Computed values

Q: What does r²SCAN+rVV10 give for Li3Ag2SnBr8 (lithium silver tin bromide) [R3m]?
A: The E_above_hull is 82 meV per atom, the atomization energy per atom is 2.91 eV/atom, the density of states at the Fermi level is 0.18 per eV per atom, the band value of the electronic specific heat coefficient is 5.9 mJ/(mol K²), the density ρ is 4.43 g/cm³ and the ΔEf with SOC is -1.012 eV/atom.

Task: estimate the r2SCAN result for SrLa7Cu4Sn4O24 [Pm].
Answer: E_above_hull 27 meV per atom, atomization energy per atom 5.69 eV/atom, density of states at the Fermi level 0.19 per eV per atom, band value of the electronic specific heat coefficient 18.0 mJ/(mol K²), density ρ 7.01 g/cm³ and ΔEf with SOC -2.540 eV/atom

Task: estimate the r2SCAN result for MnRuAs [P-62m].
Answer: E_above_hull 0.0 meV per atom, atomization energy per atom 4.52 eV/atom, density of states at the Fermi level 0.20 per eV per atom, band value of the electronic specific heat coefficient 1.41 mJ/(mol K²) and density ρ 8.66 g/cm³

Task: estimate the r2SCAN result for Nb5Au4Si4 (niobium gold silicide) [I4/m].
Answer: E_above_hull 60 meV per atom, atomization energy per atom 5.38 eV/atom, density of states at the Fermi level 0.41 per eV per atom, band value of the electronic specific heat coefficient 12.6 mJ/(mol K²), density ρ 10.66 g/cm³ and ΔEf with SOC -0.435 eV/atom

Task: estimate the r2SCAN result for Ca2Ni4Ge3As [P4mm].
Answer: E_above_hull 13 meV per atom, atomization energy per atom 4.34 eV/atom, density of states at the Fermi level 0.59 per eV per atom, band value of the electronic specific heat coefficient 13.8 mJ/(mol K²) and density ρ 6.18 g/cm³

Q: What does r2SCAN give for the La-Rh-Pd compound La4Rh2Pd [I-42d]?
A: The E_above_hull is 0.0 meV per atom, the atomization energy per atom is 5.14 eV/atom, the density of states at the Fermi level is 0.21 per eV per atom, the band value of the electronic specific heat coefficient is 3.50 mJ/(mol K²) and the density ρ is 7.74 g/cm³.

Task: estimate the r2SCAN result for Y4Sc2Zn3C3 [C2/c].
Answer: E_above_hull 97 meV per atom, atomization energy per atom 4.72 eV/atom, density of states at the Fermi level 0.62 per eV per atom, band value of the electronic specific heat coefficient 17.5 mJ/(mol K²) and density ρ 4.85 g/cm³

Task: estimate the r2SCAN result for the Mn-Nb-Al compound Mn2NbAl [P4/mmm].
Answer: E_above_hull 58 meV per atom, atomization energy per atom 4.30 eV/atom, density of states at the Fermi level 0.54 per eV per atom, band value of the electronic specific heat coefficient 5.04 mJ/(mol K²) and density ρ 6.43 g/cm³

Task: estimate the r²SCAN+rVV10 result for Th2RuBr2 (thorium ruthenium bromide) [R-3m].
Answer: E_above_hull 0.0 meV per atom, atomization energy per atom 5.76 eV/atom, density of states at the Fermi level 0.20 per eV per atom, band value of the electronic specific heat coefficient 2.40 mJ/(mol K²), density ρ 8.11 g/cm³ and ΔEf with SOC -1.287 eV/atom

Task: estimate the r2SCAN result for the Ba-Au-Ga compound Ba2Au7Ga12 [P-3].
Answer: E_above_hull 37 meV per atom, atomization energy per atom 3.34 eV/atom, density of states at the Fermi level 0.37 per eV per atom, band value of the electronic specific heat coefficient 18.3 mJ/(mol K²), density ρ 9.74 g/cm³ and ΔEf with SOC -0.397 eV/atom

Task: estimate the r2SCAN result for Sc3Zr2Sb3 (scandium zirconium antimonide) [P6_3/mcm].
Answer: E_above_hull 0.0 meV per atom, atomization energy per atom 4.81 eV/atom, density of states at the Fermi level 0.52 per eV per atom, band value of the electronic specific heat coefficient 9.76 mJ/(mol K²), density ρ 6.20 g/cm³ and ΔEf with SOC -0.922 eV/atom

Task: estimate the r2SCAN result for the La-Rh-Zn compound LaRhZn2 [Cmcm].
Answer: E_above_hull 29 meV per atom, atomization energy per atom 3.68 eV/atom, density of states at the Fermi level 0.47 per eV per atom, band value of the electronic specific heat coefficient 4.40 mJ/(mol K²) and density ρ 7.89 g/cm³